| Compound | Space group | Method | Average electron effective mass [m_e] |
|---|---|---|---|
| HoAuO3 | P2_1/m | DFT-r2SCAN | 1.10 |
| MgZnO2 | P3m1 | DFT-r2SCAN | 0.29 |
| Sr2SbAs5 | Cm | HISS | 0.30 |
| ZnCd5S4Te2 | P1 | WC | 0.09 |
| Np(P2S6)2 | I4_1/a | DFT-r2SCAN | 45.00 |
| Sr2CrF6 | P4_2/mnm | r2SCAN+U | 1.30 |
| CoInTiTe3 | P2_1/m | r2SCAN+rVV10 | 2.30 |
| MgGeSe2 | P-3m1 | DFT-r2SCAN | 0.17 |